According to r²SCAN+U, Cl6MnZr2 (P-3m1) has a cell volume of 205.8 Å³ and a number of atoms in the cell of 9. At the r²SCAN+rVV10 level, LaSe5SnSr2 (Cmc2_1) shows a cell volume V of 1043 Å³, a number of atoms in the cell of 36 and a volume per atom of 28.98 Å³. At the PET-MAD-S 1.6 (machine-learned potential) level, In2BP2As (I-4m2) shows a conventional cell volume (12 atoms) of 252.8 Å³. According to SCAN+rVV10, 1T-S2Ti has a unit cell volume of 57.60 Å³ and a number of atoms in the cell of 3. According to DFT (PBE), BaCaCu4O4 (I-4m2) has a conventional cell volume (20 atoms) of 309.7 Å³ and a volume per atom of 15.49 Å³. At the vdW-DF-cx level, Hg4BeTe5 (Imm2) shows a cell volume (20 atoms) of 630.3 Å³ and a volume per atom of 31.52 Å³. According to r²SCAN+D3(BJ), AlTe (R-3m) has a unit-cell volume (hexagonal axes, Z = 6) of 375.9 Å³. According to DFT (PBE), N3Ti2Zr (Immm) has a unit cell volume (12 atoms) of 126.1 Å³ and a volume per atom of 10.51 Å³. According to r2SCAN meta-GGA, Al4CaNa (Pmma) has a unit cell volume (Z = 2) of 251.0 Å³ and a volume per atom of 20.92 Å³. At the r²SCAN+U level, NaNpF4 (I41/amd) shows a cell volume V of 353.8 Å³ and a number of atoms in the cell of 24. According to r2SCAN meta-GGA, O6PtRb2Tl2 (C2/m) has a cell volume V (Z = 2) of 375.1 Å³ and a volume per atom of 17.05 Å³. According to r²SCAN+rVV10, K2PdBr2Cl4 (I4/mmm) has a cell volume V of 474.3 Å³ and a number of atoms in the cell of 18. At the DFT (PBE) level, CSi11 (C2) shows a volume of the conventional unit cell of 442.3 Å³ and a number of formula units Z of 2. According to r²SCAN+rVV10, TeOF2 (P212121) has a unit-cell volume of 233.6 Å³ and a number of formula units Z of 4. According to r2SCAN meta-GGA, GaKNa4O4 (Pbca) has a volume of the conventional unit cell of 1156 Å³ and a number of atoms in the cell of 80. At the PBE+D3(BJ) level, AlBP2 (P3m1) shows a unit cell volume (Z = 3) of 168.2 Å³. According to vdW-DF2, Ga2S4Te (C2/m) has a conventional cell volume of 377.3 Å³, a number of atoms in the cell of 14 and a volume per atom of 26.95 Å³. At the r2SCAN meta-GGA level, AlO3Yb (Pnma) shows a conventional cell volume (Z = 4) of 199.2 Å³. At the HSE06 hybrid DFT level, Cu2S4SbTl (Ama2) shows a cell volume (32 atoms) of 946.2 Å³ and a volume per atom of 29.57 Å³. According to SevenNet-0 (machine-learned potential), Sc3InSi4O14 (R-3m) has a unit cell volume (hexagonal axes) of 628.1 Å³, a number of atoms in the cell of 66 and a volume per atom of 9.516 Å³. According to HSE06 hybrid DFT, B3NaP (P-3m1) has a cell volume V (10 atoms) of 133.3 Å³. According to DFT (PBEsol), Mg3N2Sb2Sr3 (Fmmm) has a unit cell volume (Z = 4) of 870.6 Å³. At the rev-vdW-DF2 level, MgO2Sn (Imma) shows a cell volume of 281.9 Å³ and a number of atoms in the cell of 16. At the PET-OMat-S (machine-learned potential) level, Eu2SSe3 (Imm2) shows a unit cell volume of 329.7 Å³ and a number of atoms in the cell of 12.